Simulation summary

According to r²SCAN+rVV10, the AgAlTe₂(110)/AlSb(110) heterojunction (remark: not checked against measurements) has a barrier height for holes going from AgAlTe₂ to AlSb of -0.41 eV and a barrier height for electrons going from AlSb to AgAlTe₂ of -0.09 eV.
According to r²SCAN+rVV10 with HSE06 band edges, the CaF₂(111)/RbCl(100) heterojunction has a barrier height for holes going from CaF₂ to RbCl of -2.08 eV and a barrier height for electrons going from RbCl to CaF₂ of 1.12 eV.